First-principles data

compound	space group	case	method	net spin moment [μ_B/atom]
(100)-oriented Fe2YGe2 surface	I4/mmm	slab thickness = 3.9 Å	r2SCAN	0.89
Ce2YSc3P6	C2/m	-	r2SCAN	0.12